Calculated properties

crystal & symmetry & theory & result \\
\hline
KCuZrSe₃ & Cmcm & hybrid DFT (HSE06) & cell volume V (Z = 4) 590.6 Å³ \\
nickel titanium & P4/nmm & MACE-MPA-0 (machine-learned potential) & conventional cell volume (Z = 2) 54.51 Å³ \\